Calculated properties

| formula | space group | functional | remark | magnetic moment per formula unit [μB] |
|---|---|---|---|---|
| Co3Ir | No. 187 | DFT (PBEsol) | doubtful: two programs disagree under PBEsol | 4.93 |
| ScSb2S4I | No. 11 | r²SCAN+rVV10 | - | 0.00 |
| PrPd2Sn4 | No. 63 | r²SCAN+rVV10 | 4f moments left out | 0.00 |
| CoB | No. 62 | DFT (r2SCAN) | - | 0.00 |
| N3O5F | P1 | r²SCAN+D4 | - | 0.00 |
| SrCaPb | No. 129 | DFT (r2SCAN) | - | 0.00 |
| B3SeS4 | Pm | HSE06+D3 | - | 0.00 |
| TmCoCl | P-3m1 | r²SCAN+rVV10 | 4f moments left out; the magnetic order is undecided | 1.08 |
| GdMnB4 | No. 55 | DFT (r2SCAN) | - | 5.09 |
| Sc3OsC4 | No. 71 | DFT (PBEsol) | - | 0.00 |
| MgMn2FeC | No. 123 | DFT (r2SCAN) | - | 0.00 |
| BaSr2 | No. 166 | DFT (r2SCAN) | - | 0.0 |
| NaPuI4 | No. 12 | r²SCAN+rVV10 | - | 0.00 |
| CaThBe2Si2 | P-3m1 | DFT (r2SCAN) | - | 0.00 |
| CaGdNi2Zn | No. 44 | DFT (r2SCAN) | - | 0.00 |
| Th2Fe17 | No. 166 | DFT (r2SCAN) | - | 42.40 |
| CoCuAl | No. 156 | DFT (PBE) | another spin order may be lower | 1.17 |
| LiAgTe | No. 62 | r²SCAN+rVV10 | - | 0.00 |
| MgTi2O5 | No. 15 | DFT (r2SCAN) | - | 0.00 |
| Hf5FeAg4 | No. 123 | MS-B86bl | another spin order may be lower | 0.59 |
| Na2Au3In | No. 194 | DFT (r2SCAN) | - | 0.00 |
| Ni2RhCu2 | C2/m | DFT (r2SCAN) | - | 1.98 |
| SrMn4O8 | No. 14 | DFT (r2SCAN) | the magnetic order is undecided | 3.00 |
| GdY2N3 | No. 164 | MS2 | - | 7.00 |
| FeCoPtNi | No. 160 | DFT (r2SCAN) | another spin order may be lower | 5.93 |
| Mg4Ti4B6O5 | No. 166 | DFT (PBE) | - | 0.00 |
| In5SnSb3Te | No. 1 | hybrid DFT (HSE06) | - | 0.00 |
| YCo4B | No. 191 | TPSS | - | 3.63 |
| TbNiAl4Ge2 | No. 166 | DFT (r2SCAN) | 4f moments left out | 0.00 |
| YZnAsO | R-3m | r²SCAN+rVV10 | - | 0.00 |
| Sr4AlTi3O12 | No. 229 | DFT (r2SCAN) | the magnetic order is undecided | 0.96 |
| Ba2La2GeS3 | Pmma | r²SCAN+rVV10 | - | 0.00 |